Simulation summary

CaAl2Si2 in P4mm by PET-OMat-S (machine-learned potential) -> cell volume 119.7 Å³, number of formula units Z 1, volume per atom 23.95 Å³
potassium strontium vanadium fluoride (K2SrV3F12) in C2/m, No. 12 by r2SCAN+U -> unit cell volume (36 atoms) 586.8 Å³, volume per atom 16.30 Å³